Calculated properties

When Sr₃ZrV₂O₉ (C2, No. 5) is calculated with r²SCAN+U shifted to the HSE06 gap, the theoretical energy difference ΔE (absorption onset minus band gap) is 0.74 eV, the photon energy at which the direct absorption coefficient reaches 10 μm⁻¹ is 2.99 eV, the direct absorption coefficient at 589 nm is 0.00 per μm and the ideal solar cell efficiency η (thickness L = 0.5 μm, direct absorption) is 3.9 %.